{"compound": "Pd6YLa", "space_group": "P4/mmm, tetragonal", "method": "r2SCAN meta-GGA", "intraband plasma frequency [eV]": 4.22, "vF,rms [×10⁵ m/s]": 6.93, "bulk resistivity × electron mean free path [×10⁻¹⁶ Ω m²]": 19.8, "minimum plasma frequency [eV]": 4.14, "largest principal plasma frequency [eV]": 4.38, "ρλ product along the best axis [×10⁻¹⁶ Ω m²]": 19.4}